Compound, System, Method, Remark, ΔHf (EF = E_VBM + Eg/2) [eV]
olivine-type Ca₂SiSe₄, "Si on the Se site, Wyckoff 8d, x = 0.17, y = 0.54, z = 0.26, optimal growth conditions for forming this defect", r2SCAN+rVV10 with HSE06 band edges, further charges may be stable, 3.55